DFT results

Y₂Ni₃RuGe₄ [P4̄m2, No. 115]
functional: DFT-r2SCAN
permittivity at 633 nm (ε1): -1.0
permittivity at 633 nm (ε2): 14

Li₂ZnSiS₄ [I4̄, No. 82]
functional: DFT-r2SCAN
lowest optical phonon at the zone centre (negative if imaginary): 114.3 cm⁻¹
mean electronic relative permittivity: 4.364
long-wavelength refractive index (mean over directions): 2.089
birefringence (extraordinary less ordinary index): 0.055

Cs₂MnCr₃F₁₂ [R3̄m, No. 166]
functional: r2SCAN+U
nearest neighbours (Cr–F): 1.92 Å
nearest neighbours (Mn–F): 2.11 Å
nearest neighbours (Cs–F): 3.16 Å

Ag₂ZnGeTe₄ [I4̄, No. 82], negative charge carriers (e⁻)
functional: r2SCAN+SOC
remark: The undoped crystal's own electrons and holes change the coefficient by 10 μV/K or more up to 10¹⁸ per cm³ at 600 K and up to 10¹⁹ at 900 K, and the second set's often at heavier doping and lower temperature too. Those values hang on the gap, and on giving electrons and holes the same relaxation time. r2SCAN usually makes a gap too narrow. HSE06 gives these bands a gap of 0.72 eV
Seebeck coefficient at 300 K (doping 1e+18 per cm³): -301 μV/K
Seebeck coefficient at 300 K (doping 1e+19 per cm³): -179 μV/K
Seebeck coefficient at 300 K (doping 1e+20 per cm³): -73 μV/K
Seebeck coefficient at 300 K (doping 1e+21 per cm³): -30 μV/K

Sn₅C₄O [Immm, No. 71], +1.5% biaxial strain in the (001) plane
functional: DFT-HSE06
volume: 14 Å³/atom

Sc₂ZrN₃ [Immm, No. 71]
functional: linear response in r2SCAN
electron-phonon coupling λ in r2SCAN: 0.35

ordered RbI₀.₂₅Br₀.₇₅ [I4/mmm, No. 139]
functional: r2SCAN+rVV10
hole mass (in the ab plane): 1.9 m_e
hole mass (along c): 21 m_e

NiGeF₆ [R3̄, No. 148], at 600 K
functional: r2SCAN+U
lattice thermal conductivity within one 100 nm grain (a): 3.2 W/(m K)
lattice thermal conductivity within one 100 nm grain (b): 3.2 W/(m K)
lattice thermal conductivity within one 100 nm grain (c): 4.3 W/(m K)

C₂H₇MnO₈P [P2₁/c, No. 14]
functional: r2SCAN+U+rVV10 shifted to the HSE06 gap
refractive index at 589 nm (at 29° from a): 1.56
refractive index at 589 nm (along b): 1.67
refractive index at 589 nm (at 48° from c): 1.70

CuFe₂F₈·2H₂O [C2/c, No. 15]
functional: r2SCAN+U
energy above hull: 0.0 meV/atom
density: 3.28 g/cm³

RhNiPt₂Al₄ [Imm2, No. 44]
functional: DFT-r2SCAN
remark: doubtful: the k-mesh, or the interpolation on it, may be too coarse
lattice constant a: 5.934 Å
lattice constant c: 12.20 Å

SiTe₂ (silicon ditelluride) [P2₁/c, No. 14], hole carriers
functional: HSE06+SOC
Seebeck coefficient at 600 K (doping 1e+18 per cm³): 530 μV/K
Seebeck coefficient at 600 K (doping 1e+19 per cm³): 337 μV/K
Seebeck coefficient at 600 K (doping 1e+20 per cm³): 179 μV/K
Seebeck coefficient at 600 K (doping 1e+21 per cm³): 92 μV/K

EuBiVO₅ [P1̄, No. 2], recoil-free γ-ray resonance absorption by europium-151
functional: DFT-r2SCAN
isomer shift against EuF3 (Eu): -10.1 mm/s
quadrupole coupling (Eu): 9.54 mm/s
field gradient Vzz (Eu): 7.59 ×10²¹ V/m²
field gradient's asymmetry (Eu): 0.81

Ag₂PuS₃ [Immm, No. 71]
functional: DFT-r2SCAN
sizes of spin moments (with spin-orbit coupling, Pu): 4.02 μB
net spin moment (with spin-orbit coupling): 3.90 μB per formula unit

Sn in place of Ge at the interface of GaAs on Ge(110), 1.46×10¹⁴ per cm²
functional: DFT-HSE06
segregation energy (from the interior of Ge): -0.09 eV
shift of the band offsets (GaAs less Ge): 0.01 eV

C16H11Cl4CsO6 [P-1]
functional: DFT-HSE06
calculated band gap: 4.5 eV

zinc-blende ZnS [F4̄3m, No. 216], temperature: 300
functional: r2SCAN+rVV10
lattice thermal conductivity in its best direction at 300 K by the Boltzmann equation in r2SCAN: 38.64 W/(m K)
mean lattice thermal conductivity with one isotope of each element at 300 K by the Boltzmann equation in r2SCAN: 44.46 W/(m K)
share of the heat-carrying phonons' scattering that is by four-phonon collisions at 300 K by the Boltzmann equation in r2SCAN: 20.4 %
free path beyond which half of the heat is carried at 300 K by the Boltzmann equation in r2SCAN: 303.4 nm
lattice thermal conductivity along a at 300 K by the Boltzmann equation in r2SCAN: 38.64 W/(m K)
lattice thermal conductivity along b at 300 K by the Boltzmann equation in r2SCAN: 38.64 W/(m K)
measured: thermal conductivity 27 W/(m K) (m-ZnS grade)

Li₂CaTiO₄ [I4̄2m, No. 121]
functional: DFT-r2SCAN
mean Bader charge (Li): 0.89 e
mean Bader charge (Ca): 1.59 e
mean Bader charge (Ti): 2.20 e
mean Bader charge (O): -1.39 e

Tl₆SeS₂ [P31m, No. 157]
functional: r2SCAN+rVV10
mean Bader charge (Tl): 0.47 e
mean Bader charge (Se): -0.87 e
mean Bader charge (S): -0.96 e

ScRh₃Ge₂ [P6₃/mmc, No. 194]
functional: DFT-r2SCAN
colour CIELAB (L*): 73
colour CIELAB (a*): 3
colour CIELAB (b*): 1
colour CIELAB (C*): 3

Zr₃RuRh₂ [P4/mmm, No. 123]
functional: DFT-r2SCAN
resistivity times mean free path along worst axis: 9.01 ×10⁻¹⁶ Ω m²

VCoRu₂ [P4/mmm, No. 123]
functional: DFT-r2SCAN
Neel temperature: 167 K
mean field temperature: 246 K
magnon bandwidth: 275 meV
fastest magnon speed: 42 km/s

C₆H₄ClOTl [I4̄, No. 82]
functional: r2SCAN+rVV10
bulk modulus: 13 GPa

Sr5Bi2OS [P4/mmm]
functional: r2SCAN+rVV10
quadrupole coupling size (O): 2.90 MHz
highest NQR line (O): 0.869 MHz
field gradient Vzz (S): -5.06 ×10²¹ V/m²
field gradient's asymmetry (S): 0.00
quadrupole coupling size (S): 8.49 MHz
highest NQR line (S): 4.25 MHz